Simulation summary

compound  symmetry  functional  result
Ti<sub>2</sub>NbMo<sub>5</sub>  P4/mmm, tetragonal  DFT-r2SCAN  volume of the conventional unit cell (16 atoms) 254.2 Å³; volume per atom 15.89 Å³
Ba<sub>3</sub>MoO<sub>6</sub>  C2/m, monoclinic  PET-MAD-S 1.6 (machine-learned potential)  unit-cell volume 337.2 Å³; number of atoms in the cell 20; volume per atom 16.86 Å³
IrIn2  Fddd  DFT-r2SCAN  volume of the conventional unit cell (Z = 16) 959.0 Å³
CsKNaLiTe<sub>2</sub>  Pmm2, orthorhombic  WC  unit cell volume 209.6 Å³; number of atoms in the cell 6
TiCo<sub>6</sub>Ga<sub>5</sub>  Cmmm, orthorhombic  DFT-r2SCAN  unit cell volume 285.1 Å³; number of atoms in the cell 24
AuBiF<sub>4</sub>  Cmmm, orthorhombic  r²SCAN+D3(BJ)  conventional cell volume 223.8 Å³; number of atoms in the cell 12; volume per atom 18.65 Å³
CaZnO<sub>2</sub>  Pmc2<sub>1</sub>, orthorhombic  DFT-HSE06  unit-cell volume (8 atoms) 115.5 Å³
CsSbO3  Fd-3m  r²SCAN+rVV10  volume of the unit cell (80 atoms) 1261 Å³
Cu<sub>2</sub>CdGeTeSSe<sub>2</sub>  Cm, monoclinic  DFT-HSE06  unit cell volume (Z = 2) 380.5 Å³; volume per atom 23.78 Å³
Ca<sub>2</sub>Hf<sub>7</sub>O<sub>16</sub>  R-3, rhombohedral  DFT-r2SCAN  cell volume (hexagonal axes, Z = 3) 913.5 Å³
cubic Laves phase YIr<sub>2</sub>  -  DFT-r2SCAN  cell volume V (24 atoms) 428.4 Å³
PdSn<sub>4</sub>  Ccce, orthorhombic  PET-OMAD-S (machine-learned potential)  cell volume V 469.5 Å³; number of atoms in the cell 20; volume per atom 23.47 Å³
AlMo3  Fm-3m  EAM (force field)  volume of the conventional unit cell (Z = 4) 260.1 Å³; volume per atom 16.26 Å³
SnPb2SiO8  P2/m  DFT-r2SCAN  volume of the unit cell 142.7 Å³; number of formula units Z 1
Br$_{3}$NaSn  R3c  r²SCAN+rVV10  volume of the conventional unit cell (hexagonal axes) 971.4 Å³; number of formula units Z 6
Mn<sub>3</sub>SnH  Pm-3m, cubic  DFT-r2SCAN  unit-cell volume 64.90 Å³; number of atoms in the cell 5
AgCd<sub>2</sub>InS<sub>4</sub>  Cm, monoclinic  DFT (LDA)  unit cell volume (Z = 2) 377.9 Å³
SnSi<sub>3</sub>Ge<sub>4</sub>  P-43m, cubic  DFT-r2SCAN  cell volume 184.6 Å³; number of formula units Z 1
RhNiP  P-62m, hexagonal  DFT-PBEsol  volume of the unit cell (9 atoms) 104.9 Å³
YFeSc<sub>2</sub>O<sub>6</sub>  P2<sub>1</sub>, monoclinic  r²SCAN+U  volume of the conventional unit cell (Z = 2) 226.0 Å³; volume per atom 11.30 Å³
Cd2ZnSSe2  Cm  DFT (LDA)  volume of the unit cell 292.9 Å³; number of formula units Z 2; volume per atom 24.41 Å³
Be<sub>2</sub>Si<sub>2</sub>BiAs<sub>3</sub>  C2, monoclinic  DFT-PBEsol  volume of the conventional unit cell (Z = 2) 329.1 Å³
Pr2Cd3Sb4  C2/c  r²SCAN+rVV10  unit cell volume (72 atoms) 1927 Å³
CsGaSbH  P3m1  PET-MAD-S 1.6 (machine-learned potential)  cell volume V (Z = 1) 112.6 Å³